DFT results

Task: estimate the DFT (r2SCAN) result for Ni₃K₂S₄ (Fddd) (at 300 K).
Answer: median group velocity of heat-carrying phonons along the direction of lowest thermal conductivity 1.4 km s⁻¹ and median heat-carrier lifetime in the least thermally conductive direction 11 ps

Task: estimate the r²SCAN+rVV10 result for 3R-MoTe₂ (at 300 K).
Answer: median group velocity of heat-carrying phonons along the direction of lowest thermal conductivity 0.88 km s⁻¹ and median heat-carrier lifetime in the least thermally conductive direction 110 ps